First-principles data

At the optB88-vdW level, orthorhombic ordered Sn$_{0.5}$Ge$_{0.5}$Te in Pmn2$_1$ shows a cell volume V of 261.1 Å³ and a number of atoms in the cell of 8. According to r2SCAN+rVV10, GaAsO4 in P2/c has a cell volume V of 466.6 Å³ and a number of formula units Z of 6. According to LDA, hexagonal Bi₂ScAlO₆ (bismuth scandium aluminum oxide) in P-6m2 has a cell volume V (10 atoms) of 133.8 Å³. At the HSE level, rhombohedral In$_4$N$_3$Sb in R3m shows a cell volume V (hexagonal axes, Z = 3) of 472.4 Å³. According to r²SCAN, tetragonal AgCuIn$_4$ in I422 has a cell volume V (12 atoms) of 251.3 Å³. According to HSE, trigonal CdMnO$_3$Zn in P$\bar{3}$m1 (remark: not the ground state) has a cell volume V (12 atoms) of 134.6 Å³ and a volume per atom of 11.22 Å³. At the r²SCAN level, cubic H$_6$La$_2$Re in Fm$\bar{3}$m shows a cell volume V of 433.4 Å³ and a number of formula units Z of 4. According to r²SCAN, rhombohedral RuSc$_2$Zn$_3$ in R$\bar{3}$m has a cell volume V (hexagonal axes, Z = 3) of 290.9 Å³. According to GGA-PBEsol, cubic MoSnW$_6$ in Pm$\bar{3}$ has a cell volume V of 129.9 Å³, a number of formula units Z of 1 and a volume per atom of 16.23 Å³. At the HSE level, trigonal cesium selenite in P$\bar{3}$m1 shows a cell volume V (Z = 2) of 307.9 Å³. According to HSE, cubic calcium antimonide in Ia$\bar{3}$ has a cell volume V of 3153 Å³, a number of formula units Z of 16 and a volume per atom of 39.41 Å³. According to AM05, tetragonal Au$_4$W in I4/mmm has a cell volume V (Z = 2) of 165.2 Å³ and a volume per atom of 16.52 Å³.